Simulation summary

compound	space group	method	result
Y2SbTe	P4/mmm, No. 123	DFT (r2SCAN)	volume of the conventional unit cell (4 atoms) 118.2 Å³
ordered Cs1.5Rb0.5O	P-4m2, No. 115	r2SCAN+rVV10	volume of the conventional unit cell 172.6 Å³; number of atoms in the cell 6